At the DFT (r2SCAN) level, Ag<sub>2</sub>Al<sub>2</sub>Sr in I4/mmm shows a ratio of absorption cross-section to particle volume for a small sphere suspended in water at wavelengths of 400 to 700 nm of 26 μm²/μm³ and a ratio of absorption cross-section to particle volume for a small sphere suspended in water at wavelengths of 700 to 1350 nm of 4.4 μm²/μm³. According to DFT (r2SCAN), AlMg<sub>3</sub>Sc<sub>4</sub> in R-3m has a ratio of absorption cross-section to particle volume for a small sphere suspended in water at wavelengths of 400 to 700 nm of 21 μm²/μm³ and a ratio of absorption cross-section to particle volume for a small sphere suspended in water at wavelengths of 700 to 1350 nm of 5.6 μm²/μm³. According to DFT (r2SCAN), Ag<sub>5</sub>CaIn in I-4m2 has a ratio of absorption cross-section to particle volume for a small sphere suspended in water at wavelengths of 400 to 700 nm of 28 μm²/μm³ and a ratio of absorption cross-section to particle volume for a small sphere suspended in water at wavelengths of 700 to 1350 nm of 2.5 μm²/μm³. At the r2SCAN+U level, ClF<sub>4</sub>Pu<sub>2</sub> in R-3m shows a ratio of absorption cross-section to particle volume for a small sphere suspended in water at wavelengths of 400 to 700 nm of 1.6 μm²/μm³ and a ratio of absorption cross-section to particle volume for a small sphere suspended in water at wavelengths of 700 to 1350 nm of 0.39 μm²/μm³. According to DFT (r2SCAN), Cu<sub>2</sub>NbPt<sub>9</sub> in P4/mmm has a ratio of absorption cross-section to particle volume for a small sphere suspended in water at wavelengths of 400 to 700 nm of 11 μm²/μm³ and a ratio of absorption cross-section to particle volume for a small sphere suspended in water at wavelengths of 700 to 1350 nm of 3.1 μm²/μm³. At the DFT (r2SCAN) level, RuPtP in Pnma shows a ratio of absorption cross-section to particle volume for a small sphere suspended in water at wavelengths of 400 to 700 nm of 15 μm²/μm³ and a ratio of absorption cross-section to particle volume for a small sphere suspended in water at wavelengths of 700 to 1350 nm of 5.9 μm²/μm³. At the DFT (r2SCAN) level, Os<sub>2</sub>PrSi<sub>2</sub> in I4/mmm shows a ratio of absorption cross-section to particle volume for a small sphere suspended in water at wavelengths of 400 to 700 nm of 18 μm²/μm³ and a ratio of absorption cross-section to particle volume for a small sphere suspended in water at wavelengths of 700 to 1350 nm of 9.1 μm²/μm³. According to DFT (r2SCAN), AgCu<sub>7</sub> in C2/m has a ratio of absorption cross-section to particle volume for a small sphere suspended in water at wavelengths of 400 to 700 nm of 28 μm²/μm³ and a ratio of absorption cross-section to particle volume for a small sphere suspended in water at wavelengths of 700 to 1350 nm of 1.1 μm²/μm³. According to DFT (r2SCAN), In<sub>2</sub>Pd<sub>3</sub>Sc<sub>3</sub>Sn in Amm2 has a ratio of absorption cross-section to particle volume for a small sphere suspended in water at wavelengths of 400 to 700 nm of 15 μm²/μm³ and a ratio of absorption cross-section to particle volume for a small sphere suspended in water at wavelengths of 700 to 1350 nm of 3.6 μm²/μm³. According to DFT (r2SCAN), BaGa<sub>2</sub>MgZn<sub>2</sub> in P-3m1 has a ratio of absorption cross-section to particle volume for a small sphere suspended in water at wavelengths of 400 to 700 nm of 11 μm²/μm³ and a ratio of absorption cross-section to particle volume for a small sphere suspended in water at wavelengths of 700 to 1350 nm of 5.8 μm²/μm³. According to DFT (r2SCAN), Ag<sub>2</sub>BaCa<sub>2</sub> in I4/mmm has a ratio of absorption cross-section to particle volume for a small sphere suspended in water at wavelengths of 400 to 700 nm of 61 μm²/μm³ and a ratio of absorption cross-section to particle volume for a small sphere suspended in water at wavelengths of 700 to 1350 nm of 4.8 μm²/μm³. At the DFT (r2SCAN) level, CdHLiPt<sub>2</sub> in P4/mmm shows a ratio of absorption cross-section to particle volume for a small sphere suspended in water at wavelengths of 400 to 700 nm of 21 μm²/μm³ and a ratio of absorption cross-section to particle volume for a small sphere suspended in water at wavelengths of 700 to 1350 nm of 9.0 μm²/μm³. According to DFT (r2SCAN), Ba2Mg17 in R-3m has a ratio of absorption cross-section to particle volume for a small sphere suspended in water at wavelengths of 400 to 700 nm of 12 μm²/μm³ and a ratio of absorption cross-section to particle volume for a small sphere suspended in water at wavelengths of 700 to 1350 nm of 2.9 μm²/μm³. At the DFT (r2SCAN) level, AsSSc<sub>4</sub>Te<sub>2</sub> in P2/m shows a ratio of absorption cross-section to particle volume for a small sphere suspended in water at wavelengths of 400 to 700 nm of 16 μm²/μm³ and a ratio of absorption cross-section to particle volume for a small sphere suspended in water at wavelengths of 700 to 1350 nm of 11 μm²/μm³. According to DFT (r2SCAN), CoIrLa<sub>6</sub>Sn<sub>2</sub> in C2/m has a ratio of absorption cross-section to particle volume for a small sphere suspended in water at wavelengths of 400 to 700 nm of 14 μm²/μm³ and a ratio of absorption cross-section to particle volume for a small sphere suspended in water at wavelengths of 700 to 1350 nm of 5.4 μm²/μm³. According to DFT (r2SCAN), AlSc in Pbam has a ratio of absorption cross-section to particle volume for a small sphere suspended in water at wavelengths of 400 to 700 nm of 15 μm²/μm³ and a ratio of absorption cross-section to particle volume for a small sphere suspended in water at wavelengths of 700 to 1350 nm of 4.6 μm²/μm³. According to r2SCAN+U, AlFeO<sub>6</sub>Sr<sub>2</sub> in P4/mmm has a ratio of absorption cross-section to particle volume for a small sphere suspended in water at wavelengths of 400 to 700 nm of 20 μm²/μm³ and a ratio of absorption cross-section to particle volume for a small sphere suspended in water at wavelengths of 700 to 1350 nm of 18 μm²/μm³. At the DFT (r2SCAN) level, AgGe<sub>4</sub>Pd<sub>2</sub> in R-3m shows a ratio of absorption cross-section to particle volume for a small sphere suspended in water at wavelengths of 400 to 700 nm of 15 μm²/μm³ and a ratio of absorption cross-section to particle volume for a small sphere suspended in water at wavelengths of 700 to 1350 nm of 3.3 μm²/μm³. At the DFT (r2SCAN) level, Co<sub>2</sub>Hf<sub>3</sub>Zn<sub>3</sub> in P-62m shows a ratio of absorption cross-section to particle volume for a small sphere suspended in water at wavelengths of 400 to 700 nm of 15 μm²/μm³ and a ratio of absorption cross-section to particle volume for a small sphere suspended in water at wavelengths of 700 to 1350 nm of 5.3 μm²/μm³. According to DFT (r2SCAN), Rh<sub>3</sub>Sb in P6<sub>3</sub>/mmc has a ratio of absorption cross-section to particle volume for a small sphere suspended in water at wavelengths of 400 to 700 nm of 12 μm²/μm³ and a ratio of absorption cross-section to particle volume for a small sphere suspended in water at wavelengths of 700 to 1350 nm of 3.2 μm²/μm³. At the DFT (r2SCAN) level, AuIn<sub>2</sub>PtSr in P4/nmm shows a ratio of absorption cross-section to particle volume for a small sphere suspended in water at wavelengths of 400 to 700 nm of 29 μm²/μm³ and a ratio of absorption cross-section to particle volume for a small sphere suspended in water at wavelengths of 700 to 1350 nm of 4.4 μm²/μm³. At the DFT (r2SCAN) level, SrCaRh2Si2 in P4mm shows a ratio of absorption cross-section to particle volume for a small sphere suspended in water at wavelengths of 400 to 700 nm of 24 μm²/μm³ and a ratio of absorption cross-section to particle volume for a small sphere suspended in water at wavelengths of 700 to 1350 nm of 8.4 μm²/μm³. According to DFT (r2SCAN), CPTa<sub>3</sub> in Cmcm has a ratio of absorption cross-section to particle volume for a small sphere suspended in water at wavelengths of 400 to 700 nm of 15 μm²/μm³ and a ratio of absorption cross-section to particle volume for a small sphere suspended in water at wavelengths of 700 to 1350 nm of 4.6 μm²/μm³. According to r2SCAN+rVV10, La<sub>6</sub>P<sub>5</sub>Te in C2/m has a ratio of absorption cross-section to particle volume for a small sphere suspended in water at wavelengths of 400 to 700 nm of 9.6 μm²/μm³ and a ratio of absorption cross-section to particle volume for a small sphere suspended in water at wavelengths of 700 to 1350 nm of 2.1 μm²/μm³. According to DFT (r2SCAN), CrPZr in P4/nmm has a ratio of absorption cross-section to particle volume for a small sphere suspended in water at wavelengths of 400 to 700 nm of 13 μm²/μm³ and a ratio of absorption cross-section to particle volume for a small sphere suspended in water at wavelengths of 700 to 1350 nm of 4.3 μm²/μm³. According to DFT (r2SCAN), IrMoZr<sub>2</sub> in P4/mmm has a ratio of absorption cross-section to particle volume for a small sphere suspended in water at wavelengths of 400 to 700 nm of 11 μm²/μm³ and a ratio of absorption cross-section to particle volume for a small sphere suspended in water at wavelengths of 700 to 1350 nm of 4.9 μm²/μm³. At the DFT (r2SCAN) level, AuNNiSr<sub>2</sub> in P4/mmm shows a ratio of absorption cross-section to particle volume for a small sphere suspended in water at wavelengths of 400 to 700 nm of 30 μm²/μm³ and a ratio of absorption cross-section to particle volume for a small sphere suspended in water at wavelengths of 700 to 1350 nm of 8.5 μm²/μm³. According to r2SCAN+rVV10, CoRhTe<sub>4</sub> in P2/m has a ratio of absorption cross-section to particle volume for a small sphere suspended in water at wavelengths of 400 to 700 nm of 16 μm²/μm³ and a ratio of absorption cross-section to particle volume for a small sphere suspended in water at wavelengths of 700 to 1350 nm of 6.2 μm²/μm³. At the DFT (r2SCAN) level, YMgPd2 in P4/mmm shows a ratio of absorption cross-section to particle volume for a small sphere suspended in water at wavelengths of 400 to 700 nm of 29 μm²/μm³ and a ratio of absorption cross-section to particle volume for a small sphere suspended in water at wavelengths of 700 to 1350 nm of 5.7 μm²/μm³. According to DFT (r2SCAN), AlAu<sub>4</sub>Mg<sub>2</sub>Zn in R-3m has a ratio of absorption cross-section to particle volume for a small sphere suspended in water at wavelengths of 400 to 700 nm of 8.1 μm²/μm³ and a ratio of absorption cross-section to particle volume for a small sphere suspended in water at wavelengths of 700 to 1350 nm of 3.0 μm²/μm³. According to DFT (r2SCAN), B<sub>2</sub>GeTa<sub>3</sub> in P6<sub>3</sub>/mmc has a ratio of absorption cross-section to particle volume for a small sphere suspended in water at wavelengths of 400 to 700 nm of 13 μm²/μm³ and a ratio of absorption cross-section to particle volume for a small sphere suspended in water at wavelengths of 700 to 1350 nm of 4.9 μm²/μm³. According to DFT (r2SCAN), La2Mg3Ni2Ga in Cm has a ratio of absorption cross-section to particle volume for a small sphere suspended in water at wavelengths of 400 to 700 nm of 16 μm²/μm³ and a ratio of absorption cross-section to particle volume for a small sphere suspended in water at wavelengths of 700 to 1350 nm of 5.1 μm²/μm³.